Calculated properties

Task: estimate the PBEsol result for Nb2 S1 (space group P4/nmm).
Answer: cell volume V (6 atoms) 99.18 Å³ and volume per atom 16.53 Å³

Q: What does SevenNet-0 (machine-learned potential) give for VIr2TaO8 (space group Cmm2)?
A: The volume of the conventional unit cell (Z = 2) is 269.8 Å³ and the volume per atom is 11.24 Å³.

Q: What does r2SCAN+rVV10 give for Bi1 N1 Pr2 (space group P4/nmm)?
A: The cell volume V (8 atoms) is 212.9 Å³.

Task: estimate the r2SCAN result for silver sulfide (space group Fm$\bar{3}$m).
Answer: conventional cell volume 237.0 Å³ and number of atoms in the cell 12

Task: estimate the SevenNet-l3i5 (machine-learned potential) result for zinc blende indium antimonide.
Answer: cell volume (8 atoms) 293.4 Å³ and volume per atom 36.68 Å³

Task: estimate the PBEsol result for Au1 Ca1 Co1 Si2 (space group I$\bar{4}$m2).
Answer: unit cell volume (10 atoms) 164.5 Å³

Task: estimate the PBEsol result for CoIr3Ga4 (space group Im-3m).
Answer: conventional cell volume 213.6 Å³, number of formula units Z 2 and volume per atom 13.35 Å³

Q: What does PBE give for I1 La4 Mn3 (space group Im$\bar{3}$m)?
A: The unit cell volume (Z = 2) is 439.2 Å³.

Task: estimate the r2SCAN result for Pt2 Sc1 Y1 (space group Amm2).
Answer: unit cell volume 163.4 Å³ and number of formula units Z 2

Task: estimate the rMS-RPBEl result for Hg5 S1 Se4 (space group R3m).
Answer: volume of the unit cell (hexagonal axes) 884.7 Å³ and number of formula units Z 3

Q: What does vdW-DF-cx give for europium phosphate (space group P2$_1$/c)?
A: The volume of the conventional unit cell is 285.6 Å³ and the number of formula units Z is 4.

Q: What does PBEsol give for Co1 Cu1 (space group C2/m)?
A: The unit cell volume is 86.87 Å³ and the number of atoms in the cell is 8.